compound & space group & case & theory & remark & result \\
\hline
RbSmMo2O8 & Pbcn & Mo on Sm's site & DD-RSH-CAM & 4f levels left out & acceptor level (0/-) above E$_{v}$ 6.46 eV; acceptor level (0/-) below E$_{c}$ 0.64 eV \\
Ti$_{2}$CoAl & No. 160 & (11$\bar{2}$0) surface plane, film thickness 5.7 Å & GGA-PBEsol & - & magnetic moment 0.12 μ_B/atom \\
K$_{2}$Hg$_{7}$ & No. 164 & - & r2SCAN meta-GGA & - & worst-axis resistivity scaling figure of merit ρ$_{0}$ × λ 24.6 ×10⁻¹⁶ Ω m² \\
W$_{3}$P & No. 223 & - & r2SCAN meta-GGA & - & formation energy per atom 0.24 eV atom⁻¹ \\